Computed values

formula, space group, method, E_f [eV/atom]
BaNi2Al2, C2/m, r2SCAN, -0.3